Simulation summary

HSEsol gives BiSb5Te9 [P3m1] a calculated E_g of 0.44 eV.
r2SCAN gives CrFeAs [P-62m] an imaginary part of the interband dielectric function at 3 eV of 14 and an imaginary part of the interband dielectric function at 5 eV of 9.9.
HSE06+SOC gives rhombohedral Ir3ScSi7 [R-3c, rhombohedral] an intrinsic charge-carrier density (n_i, 300 K) of 1.8e+19 cm⁻³, an intrinsic charge-carrier density (n_i, 600 K) of 3.6e+19 cm⁻³ and an intrinsic charge-carrier density (n_i, 900 K) of 6.7e+19 cm⁻³.
r²SCAN+rVV10 with HSE06 band edges gives Cl on O's site in β-TeO2 [Pbca] (site 8c at 0.21 0.08 0.67) a (+1/-1) charge transition level above the VBM of 2.65 eV and a (+1/-1) charge transition level below the CBM of 0.64 eV.
r2SCAN predicts that orthorhombic AlCa2GaO5 [Ima2, orthorhombic] has a Ga 4s orbital occupancy per atom of 0.5, a band center ε_4s − E_VBM of occupied Ga states of -6.16 eV, a Ga 4p orbital occupancy per atom of 0.8, a band center ε_4p − E_VBM of occupied Ga states of -3.85 eV, an Al 3p orbital occupancy per atom of 0.7 and a band center ε_3p − E_VBM of occupied Al states of -4.04 eV.
r²SCAN with HSE06 band edges gives the Mo self-interstitial in α-Bi2Mo3O12 (remark: further charges may be stable) a (+6/+5) charge transition level above the VBM of 1.46 eV, a (+6/+5) charge transition level below the CBM of 2.22 eV, a (+5/+3) charge transition level above the VBM of 2.30 eV, a (+5/+3) charge transition level below the CBM of 1.39 eV, a (+3/+2) charge transition level above the VBM of 2.58 eV and a (+3/+2) charge transition level below the CBM of 1.10 eV.
mBJ gives tetragonal CdLiPTe4 [I-4, tetragonal] a reciprocal of the direction-averaged inverse hole effective mass of 0.711 m0.
r2SCAN gives orthorhombic BaIrO6Tl2 [Pmn2_1, orthorhombic] a magnetic polarization J of 0.090 T and a DOS spin polarization at E_F of -76 %.
r2SCAN gives tetragonal AuLa2Sr [P4mm, tetragonal] a spectral reflectance R(λ) at 450 nm of 57 %, a spectral reflectance R(λ) at 550 nm of 63 %, a spectral reflectance R(λ) at 633 nm of 65 % and a spectral reflectance R(λ) at 650 nm of 64 %.
r²SCAN shifted to the HSE06 gap gives double perovskite Ba2YBiO6 [Fm-3m] a long-wavelength refractive index of 2.01, an electronic contribution to the dielectric constant of 4.03, a refractive index at 589 nm of 2.06, an Abbe's number of 29, an energy at which direct absorption first reaches 1 per micrometre of 4.39 eV and a calculated E_onset − E_g of 0.53 eV.
r²SCAN+U predicts that monoclinic CMnO3 [P2/c, monoclinic] has an E_above_hull of 35 meV atom⁻¹ and a ρ_calc of 3.56 g/cm³. As measured, CMnO3 (rhodochrosite, R-3c) has a density of 3.6 g/cm³.
r2SCAN predicts that tetragonal Ta4TiW5 [P4/mmm, tetragonal] has a ⟨q_Bader⟩(Ti) of 1.19 e, a ⟨q_Bader⟩(Ta) of 0.68 e and a ⟨q_Bader⟩(W) of -0.78 e.